Computed values

- Hf2 O8 Si1 Sn1 (Imm2, #44): SevenNet-l3i5 (machine-learned potential) unit-cell volume 275.6 Å³, number of formula units Z 2
- Nb2Pt3 (I4/mmm): PBEsol unit-cell volume (Z = 2) 156.3 Å³
- Ga1 In1 N2 (P4/mmm, #123): PBEsol unit-cell volume 45.59 Å³, number of formula units Z 1
- Ba2 Hg3 I2 O4 (C2/m, #12): LDA unit-cell volume (22 atoms) 542.5 Å³
- Cr2 Ge1 O5 (P-1, #2): r²SCAN unit-cell volume (Z = 4) 336.0 Å³, volume per atom 10.50 Å³
- F12 Hg3 Mg5 (P-31m, #162): r²SCAN unit-cell volume 331.2 Å³, number of formula units Z 1, volume per atom 16.56 Å³
- B2 F8 Pb1 (C2/m, #12): r²SCAN unit-cell volume (22 atoms) 258.3 Å³
- Eu1 Se1 Sn1 Te1 (I-4m2, #119): PBEsol unit-cell volume 474.5 Å³, number of formula units Z 4
- C1 O2 (P4_2/mnm, #136): LDA unit-cell volume 68.18 Å³, number of formula units Z 2
- Cd5 S1 Te4 (I-4, #82): r2SCAN+rVV10 unit-cell volume 649.2 Å³, number of formula units Z 2, volume per atom 32.46 Å³
- B1 Li3 N2 (I-42d, #122): r²SCAN unit-cell volume 162.2 Å³, number of formula units Z 4
- HfMoGe (Pnma): PBEsol unit-cell volume 201.0 Å³, number of formula units Z 4, volume per atom 16.75 Å³